First-principles data

crystal; space group; system; functional; result
Ba2ScSbO6; Fm-3m; element: Sb; r²SCAN, harmonic; "first phonon band gap edge ratio from r2SCAN (upper/lower, 1 when there is no gap) 1.07; r2SCAN zero-point vibrational energy 58.0 meV/atom; S_vib(298 K, r2SCAN) 221 J/(mol K); antimony phonon band centre ωav (r2SCAN) 247 cm^-1; mean force constant of Sb (r2SCAN) 565 N/m; one-dimensional root-mean-square displacement of antimony at 0 K from r2SCAN 0.027 Å"
CsZnSb; P63/mmc; element: Cs; PET-MAD, harmonic (on a structure that the potential relaxed and DFT didn't); "upper edge divided by lower edge of the lowest-frequency gap in the phonon spectrum computed with a machine-learning force field (1 without a gap) 1.15; zero-point vibrational energy (ZPVE) from a machine-learning interatomic potential 18.0 meV/atom; vibrational entropy at 298 K by a learned potential 143.4 J/(mol K); constant-volume heat capacity CV at 298 K (MLIP, harmonic approximation) 73.2 J/(mol K); Cs phonon band center (MLIP) 58 cm^-1; 1D u_rms (Cs, 298 K, ML potential) 0.141 Å"